HSE06 + SOC predicts that the junction between Al0.1875Ga0.8125As0.5625Sb0.4375 and In0.0625Ga0.9375P0.5Sb0.5 on GaAs(001) has a valence band offset Ev(Al0.1875Ga0.8125As0.5625Sb0.4375) − Ev(In0.0625Ga0.9375P0.5Sb0.5) of 0.076 eV, a calculated bandgap of Al0.1875Ga0.8125As0.5625Sb0.4375 of 1.090 eV and a calculated bandgap of In0.0625Ga0.9375P0.5Sb0.5 of 1.220 eV. r2SCAN meta-GGA gives the (10-1) surface plane of triclinic silver platinum fluoride (AgPtF6) (P-1) (terminated by a half-occupied layer of F over F, from the bulk band edges) a CBM depth below vacuum of 8.05 eV. r²SCAN+rVV10 and r²SCAN predicts that MgGa2Te4 (I-42m) has an electron Fröhlich parameter αe of 0.259, a polaron binding energy for electrons of 7.0 meV, a conduction-band polaron mass of 0.15 m_e, a Fröhlich α (holes) of 0.540 and a hole polaron binding energy of 15 meV. r²SCAN shifted to the HSE06 gap predicts that orthorhombic copper chromium tantalum sulfide (Cu2Cr3TaS8) (Pmna) has a long-wavelength index of refraction of 3.55, an electronic contribution to the dielectric constant of 12.6, a refractive index n (λ = 589 nm) of 3.75, a zero-frequency electronic birefringence Δn(0) of 0.041, a Δn at 589 nm of 0.247 and a threshold energy for direct absorption of 1 per micrometer of 0.83 eV.